TM predicts that Ti2MoSiC4 (space group No. 156) has a cell volume V (Z = 1) of 98.04 Å³.
DFT (r2SCAN) gives defect chalcopyrite ZnGa2S4 (space group I-4) a cell volume V of 292.6 Å³, a number of atoms in the cell of 14 and a volume per atom of 20.90 Å³.
DFT (LDA) predicts that ScLi2RbP2 (space group No. 164) has a cell volume V of 117.2 Å³ and a number of formula units Z of 1.
DFT (PBEsol) predicts that MoW2Zr2Ta (space group No. 38) has a cell volume V (Z = 2) of 210.3 Å³.
r2SCAN+rVV10 predicts that anatase-type ZrO2 (space group I41/amd) has a cell volume V (12 atoms) of 171.4 Å³.
DFT (PBE) gives IrRu2Nb (space group No. 225) a cell volume V of 243.4 Å³ and a number of atoms in the cell of 16.
hybrid DFT (HSE06) gives V3CaO8 (space group No. 12) a cell volume V (Z = 2) of 322.1 Å³.
r2SCAN+D4 predicts that Cd3Mg3Te5Se (space group No. 8) has a cell volume V of 790.7 Å³, a number of atoms in the cell of 24 and a volume per atom of 32.95 Å³.
MACE-MPA-0 (machine-learned potential) predicts that PbSrK2Ge2O7 (space group No. 143) has a cell volume V of 248.8 Å³, a number of atoms in the cell of 13 and a volume per atom of 19.14 Å³.
DFT (r2SCAN) gives ScTbSe2 (space group No. 166) a cell volume V (hexagonal axes) of 532.1 Å³, a number of atoms in the cell of 24 and a volume per atom of 22.17 Å³.
TM gives RbFeO6Cl (space group P312) a cell volume V of 122.1 Å³, a number of atoms in the cell of 9 and a volume per atom of 13.57 Å³.
hybrid DFT (HSE06) predicts that GaAlPt5 (space group No. 123) has a cell volume V (7 atoms) of 108.7 Å³.